orthorhombic tin(II) tungstate, gap: G0W0 by G₀W₀@r²SCAN -> calculated least direct gap by G0W0, before the exciton 2.62 eV